* TaFe3B2 (space group P6/mmm): r2SCAN reflectance (450 nm) 53 %, reflectance (550 nm) 52 %, reflectance (633 nm) 53 %, reflectance (650 nm) 55 %
* Co1 Ge2 Ti2 (space group C2/m): r2SCAN reflectance (450 nm) 47 %, reflectance (550 nm) 51 %, reflectance (633 nm) 53 %, reflectance (650 nm) 54 %